DFT results

| crystal | symmetry | case | theory | remark | result |
|---|---|---|---|---|---|
| eulytite-type Bi4Ge3O12 | - | Ni dopant on a Ge site (NiGe) | r²SCAN with HSE06 band edges | further charges may be stable | zero phonon line (hole capture at charge -2) 2.56 eV; relaxation energy (hole capture at charge -2) 0.94 eV; mean phonon energy (hole capture at charge -2) 53 meV; lower bound on the Huang Rhys factor (hole capture at charge -2) 17.7; classical barrier to nonradiative capture (hole capture at charge -2) 0.69 eV; emission peak if radiative (hole capture at charge -2) 1.61 eV |
| triclinic TlReCl4 | #2 | - | r²SCAN+rVV10 | - | energy above hull 67 meV/atom; cohesive energy 3.61 eV/atom; density 5.52 g/cm³; formation energy with spin-orbit coupling -0.964 eV/atom |
| AlCl3 | R-3c | - | G₀W₀@r²SCAN | - | calculated least direct gap by G0W0 with spin-orbit coupling 6.16 eV; calculated excess of the least direct gap over the band gap by G0W0 with spin-orbit coupling 0.00 eV |
| ZnAl2Te4 | I-4 | - | r²SCAN+rVV10 | - | nearest neighbours (Al–Te) 2.63 Å; nearest neighbours (Zn–Te) 2.65 Å |
| chalcopyrite-type ZnSiP2 | - | Rh dopant on a Si site (RhSi), 12.5% Rh doping | r2SCAN meta-GGA | - | net spin moment of the cell 0.998 μB; largest spin moment on one atom 0.352 μB |
| tetragonal NiRh3Ga2 | #123 | - | r2SCAN meta-GGA | - | states at the Fermi level 0.43 per eV per atom |
| scheelite-type YVO4 | - | (001) surface | r2SCAN meta-GGA | - | surface ionization energy 7.57 eV |
| orthorhombic LaMgPdGa2 | #44 | - | r2SCAN meta-GGA | - | mean Bader charge (La) 1.52 e; mean Bader charge (Mg) 1.49 e; mean Bader charge (Pd) -1.54 e; mean Bader charge (Ga) -0.74 e |
| triclinic Rb2WAs2O9 | #2 | - | r2SCAN meta-GGA | - | formation energy -1.87 eV per atom |
| monoclinic Na3ThBr7 | #8 | - | r²SCAN+SOC | - | valence spin splitting 0.00 meV; valence spin splitting coefficient α 0.06 eV Å; conduction spin splitting 8 meV |
| orthorhombic MgB4 | #62 | at T = 300 K | r2SCAN meta-GGA | - | lattice thermal conductivity 14 W/(m K); isotopically pure lattice thermal conductivity 15 W/(m K); lattice thermal conductivity in 100 nm grains 9.1 W/(m K); lattice thermal diffusivity 5.3 mm²/s; isochoric heat capacity 2.56 MJ/(m³ K); heat capacity weighted anharmonic linewidth percent of frequency 1.1 |
| monoclinic Pb7Sn3 | #12 | in the In7Sn3 lattice | r2SCAN meta-GGA | doubtful | density of states within about 0.2 eV of the Fermi level 0.418 states/eV per atom |
| cubic Rh2CuAl | #225 | - | r2SCAN meta-GGA | - | electrons per atom (filled shells, Rh 4d) 8.5; band centre from the Fermi level (filled shells, Rh 4d) -2.41 eV; electrons per atom (filled shells, Cu 3d) 9.7; band centre from the Fermi level (filled shells, Cu 3d) -2.43 eV; electrons per atom (filled shells, Al 3p) 2.1; band centre from the Fermi level (filled shells, Al 3p) -3.67 eV |
| monoclinic HfNbO4 | #14 | - | r2SCAN meta-GGA | - | sizes of spin moments (with spin-orbit coupling, Nb) 0.46 μB |
| monoclinic Al2Ge2O7 | #12 | - | EV93 | - | mean electron effective mass 0.37 electron masses |
| trigonal KMgNiAtO6 | #149 | - | HSE06 hybrid DFT | - | sizes of the largest moments within atomic spheres (Ni) 1.72 μB |
| rhombohedral Ca6MgNi | #166 | - | r2SCAN meta-GGA | - | quadrupole coupling size (Mg) 1.40 MHz; highest NQR line (Mg) 0.419 MHz; field gradient Vzz (Ni) 0.73 ×10²¹ V/m²; field gradient's asymmetry (Ni) 0.00; quadrupole coupling size (Ni) 2.87 MHz; highest NQR line (Ni) 1.43 MHz |
| hexagonal Pd6In2Bi | #189 | - | r2SCAN meta-GGA | - | mean Bader basin volume (Pd) 17.8 Å³; mean Bader basin volume (In) 15.9 Å³; mean Bader basin volume (Bi) 18.8 Å³ |
| trigonal CdZnSe2 | #156 | - | r²SCAN+rVV10 | - | energy above hull 29 meV/atom; cohesive energy 2.85 eV/atom; density 5.50 g/cm³ |
| Cs3Li3As2 | R-3m | - | DFT (PBEsol) | - | lowest optical phonon at the zone centre (negative if imaginary) 35.27 cm⁻¹; mean electronic relative permittivity 6.300; long-wavelength refractive index (mean over directions) 2.510 |
| monoclinic C8H7N3 | #14 | - | r²SCAN+rVV10 | - | energy above hull 224 meV/atom; cohesive energy 5.10 eV/atom; density 1.46 g/cm³ |
| orthorhombic CaIn2O4 | #63 | - | r2SCAN meta-GGA | - | lowest optical phonon at the zone centre (negative if imaginary) 54.38 cm⁻¹; mean electronic relative permittivity 4.238; long-wavelength refractive index (mean over directions) 2.059 |
| trigonal Rb3PbHg2F9 | #164 | - | r2SCAN meta-GGA | - | electron mass (in the ab plane) 0.48 m_e; electron mass (along c) 0.34 m_e |
| monoclinic Pd5Pt2Cu4 | #12 | - | r2SCAN meta-GGA | - | interband ε2 (0.5 eV) 117; interband ε2 (0.75 eV) 83; interband ε2 (1 eV) 59; interband ε2 (1.25 eV) 41; interband ε2 (1.5 eV) 30; interband ε2 (2 eV) 19 |
| C49-TiSi2/Ga2AsP(110) interface | - | - | r2SCAN meta-GGA | - | interface energy 0.91 J/m² |
| triclinic Sc2Si4O11 | #2 | -1.6% axial strain in the [100] direction | r²SCAN+rVV10 | doubtful | hole mass (harmonic mean over directions) 5.474 m_e |
| AgIn2GaF6 | P-3m1 | - | DFT (PBEsol) | without LO-TO splitting | highest zone-center phonon frequency 483 cm⁻¹ |
| monoclinic Ca2CoC2N2 | #15 | Mn dopant on a Co site (MnCo), 1/4 substitution | HSE06 hybrid DFT | doubtful: it includes the strain energy of another functional's geometry | substitution energy -0.30 eV |
| orthorhombic Na3VB6O13 | #19 | based on the r2SCAN crystal structure | mBJ | - | calculated band gap 4.31 eV |
| hexagonal Sc3PdAl3Si2 | #189 | - | r2SCAN meta-GGA | - | resistivity times mean free path along worst axis 28.5 ×10⁻¹⁶ Ω m² |
| monoclinic Sb4TeSe5 | #4 | - | r²SCAN+rVV10 | - | net magnetic moment 0.00 μB per atom |
| tetragonal Pd8Au | #139 | - | r2SCAN meta-GGA | - | mean Bader basin volume (Pd) 15.0 Å³; mean Bader basin volume (Au) 17.0 Å³ |